DFT results

a film of Zr3Te(110) [I-4] on Lu2O3(110) [Ia-3] was studied in r²SCAN+rVV10, where its d_min (film–substrate) equals 2.08 Å and its interfacial dipole equals 1.84 eV. Within r²SCAN+rVV10, a film of PdSb2(110) [Pa-3] on AgInS2(101) [I-42d] is found to have a d_min (film–substrate) of 2.37 Å and an interfacial dipole of -0.80 eV. Within r²SCAN+rVV10, a film of Cu3Sn(100) [Pmmn] on Mg2Sn(111) [Fm-3m] is found to have a d_min (film–substrate) of 2.64 Å and an interfacial dipole of 1.65 eV. Within r²SCAN+rVV10, Fm-3m HfC(100) on P63/mmc BaNiO3(11-20) is found to have a d_min (film–substrate) of 1.40 Å and an interfacial dipole of -0.17 eV.